We ran r2SCAN+D3(BJ) on a 2D sheet of LiOH (P4/nmm) (2 layers) and found that its cleavage energy E_cl is 0.45 J/m².
We ran r2SCAN meta-GGA on delafossite LaCuO2 (R-3m) and found that its E_form is -2.50 eV/atom.
When Ti3NbN4 (Pm-3m) is calculated with DFT (PBE), the wavenumber of the lowest-lying optical phonon at the Brillouin zone centre (negative if imaginary) is 190.1 1/cm.
When AcNbO4 (I41/a) is calculated with r2SCAN meta-GGA, the volumetric mass density is 6.94 g/cc, the decomposition energy (negative if stable) is -105 meV/atom and the E_coh per atom is 6.98 eV/atom.